Calculated properties

monoclinic PdIr2Si2 in C2/m, monoclinic by HSE06 -> unit cell volume 142.8 Å³, number of atoms in the cell 10, volume per atom 14.28 Å³
monoclinic C3H10BF4N in P2_1/m, monoclinic by r2SCAN+rVV10 -> unit cell volume (38 atoms) 313.9 Å³